compound; space group; system; method; remark; result; experiment
HgCu2SiSe4; #31; N_Se defect, at (0, 0.29, 0.84) on Wyckoff site 2a, growth optimized to form this defect; r²SCAN with HSE06 band edges; -; "ΔE_f(q = 0) with the Fermi energy at the VBM 3.31 eV; ΔE_f(q = -1) with the Fermi energy at the VBM 3.35 eV"; -
W2Nb2CN3; Amm2; -; optB88-vdW; doubtful: it includes the strain energy of another functional's geometry; ΔE_f -0.83 eV/atom; -
Mg2Li2Si4O11; #2; -; r²SCAN; -; "conduction-band Fröhlich electron–phonon coupling constant 2.71; polaron binding energy for electrons 197 meV; effective mass of the electron polaron 0.86 m_0; α_h 13.2; average energy of the polar longitudinal-optic modes 70 meV"; -
Zn3Cd2S2Te3; #160; +1% (0001) biaxial strain; GGA-PBEsol; -; V/N 27.0 A^3/atom; -
GeSb4Te4; #164; -; r²SCAN+D4; -; "elastic shear modulus 24 GPa; Young's modulus 57 GPa"; -
TiMoTe4; #10; -; HSE; -; calculated E_gap 0.00 eV; -
CoAg2SiTe4; #121; (001) in-plane biaxial strain of +2.4%, no out-of-plane cell relaxation; PET-OMat-S (machine-learned potential); -; "energy relative to the unstrained structure 9.737 meV/atom; mean biaxial stress (tension positive) 2.114 GPa"; -
Ga2AsP (110) covered by niobium; -; -; r²SCAN with HSE06 band edges; "this method failed a lab check: a barrier's change between two contacts on one III–V crystal; this method failed a lab check: a barrier's change between two nitrides or other such compounds on Si or Ge"; "n-type Schottky barrier 0.95 eV; p-type Schottky barrier 0.86 eV"; -
Lu5Ge3C; #193; -; r²SCAN; -; "interband contribution to ε_2 at 3 eV 12; interband contribution to ε_2 at 5 eV 7.9"; -
VNbMgO2F8; #8; uniaxially strained by +3.6% along [100]; PBEsol+DMFT; -; "highest long-lived on-site d-electron moment in the paramagnetic (PM) phase 0.035 μ_B; largest instantaneous d-shell magnetic moment 1.374 μ_B"; -
PbMg2; #225; -; r²SCAN; -; "m_e* (DOS) 1.3 m_0; 300 K effective density of conduction-band states N_C 3.7e+19 cm^-3; spacing of the two lowest CBs 0.00 eV; hole effective mass m_p* 0.23 m_0; density of states effective mass of holes 1.2 m_0; effective DOS N_v (T = 300 K) 3.1e+19 cm^-3"; hole mass 0.35 m_e
Bi2FeAlO6; R3; -; r²SCAN+U; -; "E_hull 45 meV/atom; density 8.34 g cm⁻³; formation energy per atom including spin-orbit coupling -1.832 eV/atom"; -
Ti5Sn2Sb; Pbam; -; r²SCAN; -; Θ_CW 58 K; -
Al3PdSc2; #194; -; r²SCAN; -; magnetization M 0.17 μ_B/atom; -
NiCu2F6; #15; -; r²SCAN+U shifted to the HSE06 gap; -; "energy at which direct absorption first reaches 1 per micrometre 4.41 eV; calculated onset energy in excess of the band gap E_g 0.08 eV; energy at which direct absorption first reaches 10 per micrometre 4.94 eV; direct contribution to the absorption coefficient at 589 nm 0.00 per μm; theoretical maximum power conversion efficiency of a 0.5 μm thick solar cell from direct absorption 0.0 %"; -
Mg2YCa2LiS6; #12; -; a fit to the RPA's screening (on r²SCAN's bands); -; inverse screening length μ 1.28 Å⁻¹; -
Co2GeSi; #4; -; r²SCAN; -; magnetization M 0.00 μ_B/atom; -
TiCr2S6; C2/m; -0.75% uniaxial strain along [010]; PBEsol+DMFT; -; "highest long-lived on-site d-electron moment in the paramagnetic (PM) phase 2.513 μ_B; largest instantaneous d-shell magnetic moment 2.921 μ_B"; -
Hf4CN3; #221; -; r²SCAN; -; "intraband plasma frequency 7.61 eV; root-mean-square Fermi velocity 10.1 ×10⁵ m/s; product of electrical resistivity ρ and carrier mean free path λ 8.80 ×10⁻¹⁶ Ω m²"; -
Ni5Mg4Sb4; #160; -; GGA-PBEsol; -; ΔE_f -0.38 eV/atom; -
ZnSrSbH; #129; -; r²SCAN; -; "ε′(633 nm) 15; dielectric loss factor ε″ at 633 nm wavelength 0.18"; -
Ga9Cu2Ba3; #71; -; r²SCAN; -; Fermi-level density of states 0.34 per eV per atom; -
Sn2Mg3; #167; -; r²SCAN; -; "elastic stiffness C11 99.0 GPa; elastic stiffness C12 27.6 GPa; elastic stiffness C13 21.4 GPa; elastic stiffness C33 87.1 GPa; elastic stiffness C44 4.4 GPa; elastic stiffness C14 0.4 GPa"; -
Mg2Ag7Sn2Bi; Cmmm; -; r²SCAN; -; V/N 20.6 A^3/atom; -